Calculated properties

[r²SCAN+rVV10] LiTl2TbCl6 (P21/c) (remark: 4f levels left out): energy above the convex hull = 21 meV per atom, crystal density = 4.98 g/cm^3, formation energy per atom including spin-orbit coupling = -1.987 eV/atom
[DFT-r2SCAN] C1 Cr2 Pd1 (R3m): occupation n_3d per Cr atom = 4.9, E_F-referenced center of mass of the occupied Cr 3d partial DOS = -2.63 eV, occupation n_4d per Pd atom = 9.3, E_F-referenced center of mass of the occupied Pd 4d partial DOS = -3.08 eV, occupation n_2p per C atom = 3.3, E_F-referenced center of mass of the occupied C 2p partial DOS = -4.74 eV